Calculations on NbTaSnO₆ (No. 163) with r2SCAN shifted to the HSE06 gap yield a zero-frequency electronic refractive index of 2.32, an optical dielectric constant of 5.40, a 589 nm refractive index of 2.45, an optical anisotropy Δn in the long-wavelength limit of 0.030, a birefringence Δn at 589 nm of 0.008 and a direct absorption onset at α = 1 μm⁻¹ of 2.93 eV.
With r2SCAN shifted to the HSE06 gap, we obtain for Y6PoO12 (R-3) a zero-frequency electronic refractive index of 2.00, an optical dielectric constant of 3.98, a 589 nm refractive index of 2.06, an optical anisotropy Δn in the long-wavelength limit of 0.033, a birefringence Δn at 589 nm of 0.026 and an Abbe number of 18.
Calculations on RhAgF₄ (No. 14) with r2SCAN shifted to the HSE06 gap yield a zero-frequency electronic refractive index of 1.97, an optical dielectric constant of 3.89, a 589 nm refractive index of 2.10, an optical anisotropy Δn in the long-wavelength limit of 0.060, a birefringence Δn at 589 nm of 0.065 and a direct absorption onset at α = 1 μm⁻¹ of 2.83 eV.
Calculations on SnBa₂OF₆ (No. 9) with r2SCAN shifted to the HSE06 gap yield a zero-frequency electronic refractive index of 1.57, an optical dielectric constant of 2.48, a 589 nm refractive index of 1.59, an optical anisotropy Δn in the long-wavelength limit of 0.028, a birefringence Δn at 589 nm of 0.029 and an Abbe number of 75.
With r2SCAN+rVV10 shifted to the HSE06 gap, we obtain for Ga₃InTe₄ (No. 186) a zero-frequency electronic refractive index of 2.99, an optical dielectric constant of 8.95, a 589 nm refractive index of 3.40, an optical anisotropy Δn in the long-wavelength limit of 0.040, a birefringence Δn at 589 nm of 0.083 and a direct absorption onset at α = 1 μm⁻¹ of 1.65 eV.
Calculations on CsNa2TeCl (Cmcm) with r2SCAN+rVV10 shifted to the HSE06 gap yield a zero-frequency electronic refractive index of 1.90, an optical dielectric constant of 3.59, a 589 nm refractive index of 1.99, an optical anisotropy Δn in the long-wavelength limit of 0.061, a birefringence Δn at 589 nm of 0.090 and an Abbe number of 13.
With r2SCAN+rVV10 shifted to the HSE06 gap, we obtain for RbTl4I5 (Immm) a zero-frequency electronic refractive index of 2.23, an optical dielectric constant of 4.99, a 589 nm refractive index of 2.39, an optical anisotropy Δn in the long-wavelength limit of 0.016, a birefringence Δn at 589 nm of 0.030 and an Abbe number of 10.
With r2SCAN+U+rVV10 shifted to the HSE06 gap, we obtain for MnTlBr₂F (No. 123) a zero-frequency electronic refractive index of 2.11, an optical dielectric constant of 4.46, a 589 nm refractive index of 2.20, an optical anisotropy Δn in the long-wavelength limit of 0.089, a birefringence Δn at 589 nm of 0.095 and an Abbe number of 18.
Calculations on Cs5H4Br (C2/m) with r2SCAN+rVV10 shifted to the HSE06 gap yield a zero-frequency electronic refractive index of 1.68, an optical dielectric constant of 2.82, a 589 nm refractive index of 1.72, an optical anisotropy Δn in the long-wavelength limit of 0.005, a birefringence Δn at 589 nm of 0.006 and an Abbe number of 19.
With r2SCAN+rVV10 shifted to the HSE06 gap, we obtain for Ga₂Te₂IBr (No. 8) a zero-frequency electronic refractive index of 2.39, an optical dielectric constant of 5.73, a 589 nm refractive index of 2.62, an optical anisotropy Δn in the long-wavelength limit of 0.146, a birefringence Δn at 589 nm of 0.287 and a direct absorption onset at α = 1 μm⁻¹ of 2.13 eV.
With r2SCAN shifted to the HSE06 gap, we obtain for CsBr₂F₇ (No. 14) a zero-frequency electronic refractive index of 1.65, an optical dielectric constant of 2.74, a 589 nm refractive index of 1.68, an optical anisotropy Δn in the long-wavelength limit of 0.080, a birefringence Δn at 589 nm of 0.090 and an Abbe number of 32.
With r2SCAN+U shifted to the HSE06 gap, we obtain for CoFr₂SiO₄ (No. 36) a zero-frequency electronic refractive index of 1.76, an optical dielectric constant of 3.10, a 589 nm refractive index of 1.79, an optical anisotropy Δn in the long-wavelength limit of 0.012, a birefringence Δn at 589 nm of 0.015 and an Abbe number of 42.
Calculations on KSiF₅ (No. 44) with r2SCAN shifted to the HSE06 gap yield a zero-frequency electronic refractive index of 1.31, an optical dielectric constant of 1.71, a 589 nm refractive index of 1.31, an optical anisotropy Δn in the long-wavelength limit of 0.002, a birefringence Δn at 589 nm of 0.002 and an Abbe number of 130.
Calculations on BaCaAl4O8 (Imm2) with r2SCAN shifted to the HSE06 gap yield a zero-frequency electronic refractive index of 1.67, an optical dielectric constant of 2.80, a 589 nm refractive index of 1.69, an optical anisotropy Δn in the long-wavelength limit of 0.011, a birefringence Δn at 589 nm of 0.012 and an Abbe number of 60.
With r2SCAN+U+rVV10 shifted to the HSE06 gap, we obtain for CrIrCl6 (C2) a zero-frequency electronic refractive index of 2.11, an optical dielectric constant of 4.45, a 589 nm refractive index of 2.20, an optical anisotropy Δn in the long-wavelength limit of 0.127, a birefringence Δn at 589 nm of 0.163 and an Abbe number of 13.
Calculations on Ga₄SiSe₇ (No. 7) with r2SCAN+rVV10 shifted to the HSE06 gap yield a zero-frequency electronic refractive index of 2.63, an optical dielectric constant of 6.89, a 589 nm refractive index of 2.86, an optical anisotropy Δn in the long-wavelength limit of 0.101, a birefringence Δn at 589 nm of 0.147 and a direct absorption onset at α = 1 μm⁻¹ of 2.60 eV.
Calculations on Bi₄Pd₃Zr₃ (No. 220) with r2SCAN shifted to the HSE06 gap yield a zero-frequency electronic refractive index of 5.70, an optical dielectric constant of 32.5, a 589 nm refractive index of 4.84, a direct absorption onset at α = 1 μm⁻¹ of 1.01 eV, a computed offset of the absorption onset above the band gap of 0.24 eV and a direct absorption onset at α = 10 μm⁻¹ of 1.13 eV.
Calculations on magnesium antimonide (Mg₃Sb₂) (No. 43) with r2SCAN+rVV10 shifted to the HSE06 gap yield a zero-frequency electronic refractive index of 3.31, an optical dielectric constant of 11.0, a 589 nm refractive index of 4.17, an optical anisotropy Δn in the long-wavelength limit of 0.441, a birefringence Δn at 589 nm of 0.673 and a direct absorption onset at α = 1 μm⁻¹ of 1.30 eV.
Calculations on Np₂YRb₃Se₆ (No. 12) with r2SCAN+rVV10 shifted to the HSE06 gap yield a zero-frequency electronic refractive index of 2.32, an optical dielectric constant of 5.37, a 589 nm refractive index of 2.70, an optical anisotropy Δn in the long-wavelength limit of 0.277, a birefringence Δn at 589 nm of 0.744 and a direct absorption onset at α = 1 μm⁻¹ of 1.94 eV.
Calculations on GeSi₃O₈ (No. 154) with r2SCAN shifted to the HSE06 gap yield a zero-frequency electronic refractive index of 1.56, an optical dielectric constant of 2.43, a 589 nm refractive index of 1.57, an optical anisotropy Δn in the long-wavelength limit of 0.005, a birefringence Δn at 589 nm of 0.005 and an Abbe number of 81.
With r2SCAN+rVV10 shifted to the HSE06 gap, we obtain for GaCuICl₃ (No. 1) a zero-frequency electronic refractive index of 1.89, an optical dielectric constant of 3.57, a 589 nm refractive index of 1.94, an optical anisotropy Δn in the long-wavelength limit of 0.107, a birefringence Δn at 589 nm of 0.125 and an Abbe number of 25.
With r2SCAN+rVV10 shifted to the HSE06 gap, we obtain for (NH₄)₂Zn(H₂P₂O₇)₂·2H₂O (No. 2) a zero-frequency electronic refractive index of 1.54, an optical dielectric constant of 2.36, a 589 nm refractive index of 1.54, an optical anisotropy Δn in the long-wavelength limit of 0.044, a birefringence Δn at 589 nm of 0.044 and an Abbe number of 88.
Calculations on Mg₂BaSi₂O₇ (No. 15) with r2SCAN shifted to the HSE06 gap yield a zero-frequency electronic refractive index of 1.63, an optical dielectric constant of 2.67, a 589 nm refractive index of 1.65, an optical anisotropy Δn in the long-wavelength limit of 0.014, a birefringence Δn at 589 nm of 0.014 and an Abbe number of 68.
Calculations on Rb2K3TlF6 (C2/m) with r2SCAN shifted to the HSE06 gap yield a zero-frequency electronic refractive index of 1.54, an optical dielectric constant of 2.36, a 589 nm refractive index of 1.55, an optical anisotropy Δn in the long-wavelength limit of 0.013, a birefringence Δn at 589 nm of 0.017 and an Abbe number of 41.